Mn2Co4Ga [Amm2] / r2SCAN meta-GGA / volume of the conventional unit cell 326.2 Å³ / number of atoms in the cell 28
Sc2MoN4 [Imma] / r2SCAN meta-GGA / volume of the conventional unit cell (Z = 8) 690.5 Å³ / volume per atom 12.33 Å³
CdCoF4 [I41/a] / PBE+U / volume of the conventional unit cell (24 atoms) 310.8 Å³
BaFe4Sb12 [Im-3] / r2SCAN meta-GGA / volume of the conventional unit cell (Z = 2) 792.2 Å³
RuRh [P4/nmm] / SevenNet-0 (machine-learned potential) / volume of the conventional unit cell 57.38 Å³ / number of formula units Z 2
Ni4Mo4O17(O2) [P1] / r2SCAN+U / volume of the conventional unit cell 408.0 Å³ / number of atoms in the cell 27 / volume per atom 15.11 Å³
Zr4CO [P2/m] / HSE06 hybrid DFT / volume of the conventional unit cell 99.14 Å³ / number of formula units Z 1
InBi3Ta4O16 [P1] / DFT (PBEsol) / volume of the conventional unit cell (Z = 1) 312.8 Å³
Sc5Ir2O12 [C2/m] / PBE0 / volume of the conventional unit cell (Z = 2) 427.9 Å³
ThOS [P4/nmm] / rev-vdW-DF2 / volume of the conventional unit cell 106.3 Å³ / number of formula units Z 2
MgIn3AsTe4 [Cm] / DFT (PBE) / volume of the conventional unit cell 639.4 Å³ / number of atoms in the cell 18 / volume per atom 35.52 Å³
NaCuInBr6 [C2] / r2SCAN+rVV10 / volume of the conventional unit cell 500.8 Å³ / number of formula units Z 2
Ca2LaS3 [P-3m1] / r2SCAN meta-GGA / volume of the conventional unit cell 143.4 Å³ / number of atoms in the cell 6
Ba4Zn6F19 [I23] / r2SCAN meta-GGA / volume of the conventional unit cell (Z = 2) 849.1 Å³
CuCl2 [Pbam] / r2SCAN+rVV10 / volume of the conventional unit cell (24 atoms) 518.2 Å³
InNb6Te3Se5 [P-6] / r2SCAN meta-GGA / volume of the conventional unit cell (15 atoms) 328.5 Å³
Na2W4O13 [P21] / r2SCAN meta-GGA / volume of the conventional unit cell 517.2 Å³ / number of formula units Z 2
Ta2NbCN2 [Pm] / r2SCAN meta-GGA / volume of the conventional unit cell (6 atoms) 70.03 Å³ / volume per atom 11.67 Å³
HfVPd6 [P63/mmc] / r2SCAN meta-GGA / volume of the conventional unit cell 243.0 Å³ / number of formula units Z 2
MgPd2Zn3 [P6/mmm] / r2SCAN+SOC / volume of the conventional unit cell 95.81 Å³ / number of formula units Z 1 / volume per atom 15.97 Å³
LiInTe2 [P-3m1] / revTPSS / volume of the conventional unit cell (Z = 1) 106.8 Å³ / volume per atom 26.70 Å³
CsUF6 [R-3] / r2SCAN meta-GGA / volume of the conventional unit cell (hexagonal axes) 461.8 Å³ / number of atoms in the cell 24 / volume per atom 19.24 Å³
Cu2IrMoRe2S8 [I-42m] / r2SCAN meta-GGA / volume of the conventional unit cell (Z = 8) 1879 Å³
Ta5Al2C3 [R-3m] / DFT (PBE) / volume of the conventional unit cell (hexagonal axes) 414.9 Å³ / number of formula units Z 3
Ni2PtCu2Al5 [P3m1] / r2SCAN meta-GGA / volume of the conventional unit cell (10 atoms) 141.2 Å³
Sr2SiAs2F2 [P-4m2] / r2SCAN+rVV10 / volume of the conventional unit cell 140.1 Å³ / number of formula units Z 1
Mn5GeSi2 [Amm2] / DFT (PBE) / volume of the conventional unit cell 408.6 Å³ / number of atoms in the cell 32
Sr3Al2Ge2 [Immm] / r2SCAN meta-GGA / volume of the conventional unit cell (Z = 2) 396.6 Å³ / volume per atom 28.33 Å³
CsAu [Pm-3m] / MACE-MPA-0 (machine-learned potential) / volume of the conventional unit cell 84.30 Å³ / number of atoms in the cell 2
AuPbO2 [P63/mmc] / DFT (PBEsol) / volume of the conventional unit cell (Z = 2) 145.8 Å³
MgCdTe2 [Cmmm] / r2SCAN meta-GGA / volume of the conventional unit cell 578.7 Å³ / number of formula units Z 4 / volume per atom 36.17 Å³
Sr3Hf2ZrO9 [P4/mmm] / DFT (PBEsol) / volume of the conventional unit cell 208.3 Å³ / number of atoms in the cell 15